Ni2TiO4 (nickel orthotitanate) in Fd-3m, cubic by DFT (PBEsol) -> unit cell volume (56 atoms) 565.0 Å³
Ag2Au9Al4 in P-3m1, trigonal by DFT (r2SCAN) -> unit cell volume 265.5 Å³, number of atoms in the cell 15, volume per atom 17.70 Å³
SrZn5 in P6/mmm, hexagonal by PBEsol+D3(BJ) -> cell volume (6 atoms) 101.6 Å³
In3Ga2AlP6 in Pmm2, orthorhombic by DFT (r2SCAN) -> cell volume 275.1 Å³, number of atoms in the cell 12
galena (PbS) in Fm-3m by DFT-LDA -> unit cell volume (Z = 4) 200.5 Å³, volume per atom 25.06 Å³
ordered Zn0.25Hg0.75Te in R3m, rhombohedral by optPBE-vdW -> unit cell volume (hexagonal axes, 24 atoms) 852.4 Å³
Mg4CdSe5 in R3m, rhombohedral by PBEsol+D4 -> conventional cell volume (hexagonal axes) 782.8 Å³, number of formula units Z 3
Sc2O3 (scandium oxide) in R-3c, rhombohedral by CHGNet 0.3.0 (machine-learned potential) -> volume of the conventional unit cell (hexagonal axes, 30 atoms) 357.5 Å³
LaZnAsN in R3m, rhombohedral by MACE-MPA-0 (machine-learned potential) (remark: doubtful: it relaxed to a cell whose proportions differ from the given one's by over 8%) -> unit cell volume (hexagonal axes) 256.3 Å³, number of formula units Z 3
Al2NP in P3m1, trigonal by DFT (PBEsol) -> volume of the unit cell 179.5 Å³, number of formula units Z 3, volume per atom 14.95 Å³
SrCaO2 in P4/mmm by MACE-MPA-0 (machine-learned potential) -> volume of the unit cell 63.73 Å³, number of atoms in the cell 4, volume per atom 15.93 Å³
SrVO3Cl in Pnma, orthorhombic by hybrid DFT (HSE06) -> cell volume 373.2 Å³, number of formula units Z 4, volume per atom 15.55 Å³
Ga2Al2PSb3 in Amm2, orthorhombic by DFT (r2SCAN) -> unit cell volume 429.2 Å³, number of formula units Z 2
Na3AcBi2S6 in C2/m, monoclinic by r2SCAN+rVV10 -> volume of the conventional unit cell 591.1 Å³, number of atoms in the cell 24, volume per atom 24.63 Å³
BaSrPt8B2 in P6/mmm, hexagonal by DFT (r2SCAN) -> unit cell volume 205.0 Å³, number of formula units Z 1
AlOCl (aluminum oxychloride) in Pmmn, orthorhombic by PBE+D3(BJ) -> unit cell volume (Z = 2) 89.58 Å³, volume per atom 14.93 Å³
Sn3GeO8 in Immm, orthorhombic by rigid-ion Morse (force field) -> unit cell volume 271.4 Å³, number of formula units Z 2
HgSb2SeSCl2 in Cm, monoclinic by DFT (r2SCAN) -> volume of the conventional unit cell 405.3 Å³, number of formula units Z 2, volume per atom 28.95 Å³
La2Ti4PdRh3 in Amm2, orthorhombic by PET-MAD-S 1.6 (machine-learned potential) -> unit cell volume (20 atoms) 404.2 Å³
LiMnFeO3 in Cm, monoclinic by r2SCAN+U -> cell volume V (24 atoms) 282.5 Å³, volume per atom 11.77 Å³
RuPdAs in P4/nmm by DFT-LDA -> volume of the conventional unit cell 90.38 Å³, number of atoms in the cell 6
ordered CaCuSb0.5As0.5 in P-6m2, hexagonal by DFT (r2SCAN) -> unit-cell volume (6 atoms) 129.9 Å³, volume per atom 21.65 Å³
rhombohedral lanthanum gallate in R-3c, rhombohedral by MACE-MPA-0 (machine-learned potential) -> unit cell volume (hexagonal axes) 363.9 Å³, number of formula units Z 6
TlSnBi in P3m1, trigonal by mBEEF -> unit cell volume (3 atoms) 88.38 Å³, volume per atom 29.46 Å³